Calculated properties

DFT-r2SCAN gives inverse spinel magnesium gallate (Imma, No. 74) a unit cell volume of 282.5 Å³ and a number of atoms in the cell of 28.